| crystal | space group | system | functional | remark | result | observed |
|---|---|---|---|---|---|---|
| Fe-Co-Ni compound Fe4Co4Ni5 | I4/m | - | r2SCAN + spin-orbit coupling | - | orbital moment of Co for c-axis magnetisation 0.068 μ_B; Co orbital moment for magnetization along the a axis 0.068 μ_B | - |
| ordered Zr0.25Ti0.75Pd3 | P-3m1 | - | HSE06 | - | E_f -0.83 eV/atom | - |
| thallium indium sulfide (TlInS2) | R-3m | - | r2SCAN + spin-orbit coupling | The undoped crystal's own electrons and holes change the coefficient by 10 μV/K or more up to 10¹⁸ per cm³ at 900 K, and the second set's often at heavier doping and lower temperature too. Those values hang on the gap, and on giving electrons and holes the same relaxation time. r2SCAN usually makes a gap too narrow. HSE06 gives these bands a gap of 1.21 eV | equilibrium electron-hole pair density of the undoped crystal at 600 K 9.8e+15 per cm³; equilibrium electron-hole pair density of the undoped crystal at 900 K 3.6e+17 per cm³ | - |
| Y-Rh-Bi compound YRhBi2 | I4/mmm | - | r2SCAN+rVV10 | - | orbital-resolved DOS at E_F for Y 4d (eV⁻¹ per Y atom) 0.54; orbital-resolved DOS at E_F for Rh 4d (eV⁻¹ per Rh atom) 0.71; orbital-resolved DOS at E_F for Bi 6s (eV⁻¹ per Bi atom) 0.024; orbital-resolved DOS at E_F for Bi 6p (eV⁻¹ per Bi atom) 0.37 | - |
| boron subphosphide (B6P) | R-3m | (01-12) face, outermost layer B, subsurface 2 B, from the bulk band edges | r²SCAN | - | E_vac − E_CBM 3.54 eV | - |
| Ti-Tc-Ag compound Ti3Tc2Ag | P4/mmm | - | r²SCAN | - | N(E_F) 0.71 per eV per atom | - |
| Rh-Pd-Cu compound RhPd6Cu | P4/mmm | - | r²SCAN | - | N(E_F) 0.96 per eV per atom | - |
| ordered HfS0.75Se0.75Te0.5 | P3m1 | - | r²SCAN | doubtful: it includes the strain energy of another functional's geometry | E_f -1.50 eV/atom | - |
| non-crystalline C82Si18 (mass density 2.931 g cm⁻³) | - | - | r2SCAN+rVV10 | a learned potential made the glass | phonon heat capacity C_v(100 K) in the harmonic approximation 0.124 J/g·K; phonon heat capacity C_v(150 K) in the harmonic approximation 0.272 J/g·K; phonon heat capacity C_v(200 K) in the harmonic approximation 0.430 J/g·K; phonon heat capacity C_v(250 K) in the harmonic approximation 0.583 J/g·K; phonon heat capacity C_v(300 K) in the harmonic approximation 0.724 J/g·K; phonon heat capacity C_v(400 K) in the harmonic approximation 0.956 J/g·K | - |
| Li-Hg compound LiHg3 | P63/mmc | - | r²SCAN | - | E_f -0.20 eV/atom | formation enthalpy = -26.8 kcal/mol |
| silver(I) metaphosphate (AgPO3) | P21/c | - | r²SCAN | - | elastic constant C46 -1.3 GPa | - |
| LiSr4B3N6 | Im-3m | barium-for-strontium substitution (Ba_{Sr}), site fraction 1/16 | PBEsol | - | calculated largest energy gap near the Fermi level 2.067 eV; calculated highest occupied to lowest unoccupied eigenvalue gap 2.067 eV | - |